Computed values

According to optB88-vdW, HfPtS₂Se₂ (C2/m) has a unit cell volume (12 atoms) of 266.1 Å³. At the r²SCAN level, Cu2NiCr3Se8 (R-3m) shows a unit cell volume (hexagonal axes, Z = 3) of 821.1 Å³. At the r²SCAN level, Ta₂Mo (Fmmm) shows a conventional cell volume (Z = 4) of 205.9 Å³ and a volume per atom of 17.16 Å³. According to r²SCAN+rVV10, In2TeS (R3m) has a volume of the conventional unit cell (hexagonal axes, 12 atoms) of 371.2 Å³.